DFT results

With r²SCAN, we obtain for Cs4BiPa3O12 in Im-3m an energy above hull of 19 meV/atom, a cohesive energy of 5.68 eV/atom, a density of 7.94 g/cm³ and a formation energy with spin-orbit coupling of -2.760 eV/atom.